{"compound": "Fr₂RbBiH₅F", "space_group": "I4mm", "method": "LAK", "remark": "doubtful: it includes the strain energy of another functional's geometry", "mixing energy relative to Fr₂RbBiF₆ and Fr₂RbBiH₆ in the Fm3̄m structure [meV per atom]": -12.53}